| formula | space group | system | theory | result |
|---|---|---|---|---|
| InSiTe | R-3m | calculated at 600 K | r2SCAN+rVV10 | median speed (heat carriers along the best direction) 1.6 km/s; median lifetime (heat carriers along the best direction) 24 ps |
| Ac2C2I | C2/c | - | r2SCAN+rVV10 | interband ε2 (3 eV) 4.9; interband ε2 (5 eV) 2.8 |